With HSE06, we obtain for SrLa2Zn3 in P4/mmm a cell volume V (Z = 1) of 168.9 Å³.
Calculations on ZrSnSSe3 in Cm with PET-MAD-S 1.6+D3(BJ) (machine-learned potential) yield a unit-cell volume of 609.9 Å³, a number of formula units Z of 4 and a volume per atom of 25.41 Å³.
Calculations on La3YIn4S12 in Pm with r²SCAN+SOC yield a cell volume (20 atoms) of 464.2 Å³.
With HSE06, we obtain for Sr4Cu2O7 in P21/c a unit cell volume (26 atoms) of 360.9 Å³ and a volume per atom of 13.88 Å³.
With r2SCAN, we obtain for HfNb3C2N2 in P3m1 a cell volume of 93.57 Å³ and a number of formula units Z of 1.
With r2SCAN, we obtain for Rb2LiAlF6 in R-3m a unit cell volume (hexagonal axes) of 808.8 Å³ and a number of formula units Z of 6.
Calculations on Bi(SO4)F in C2/m with r2SCAN yield a unit cell volume of 411.0 Å³ and a number of formula units Z of 4.
With AM05, we obtain for CsNaS2 in Imm2 a cell volume V of 288.0 Å³, a number of formula units Z of 2 and a volume per atom of 36.00 Å³.
Calculations on In10Ga4Se21 in P31c with r²SCAN+rVV10 yield a cell volume V of 1907 Å³ and a number of atoms in the cell of 70.
Calculations on gamma-GeTe with rev-vdW-DF2 yield a unit cell volume (8 atoms) of 216.6 Å³ and a volume per atom of 27.07 Å³.
Calculations on Cs4RuO5 in C2 with r2SCAN yield a conventional cell volume (Z = 2) of 469.6 Å³.
With PET-OMat-S (machine-learned potential), we obtain for TaNbN2 in P3m1 a volume of the conventional unit cell of 53.60 Å³ and a number of formula units Z of 1.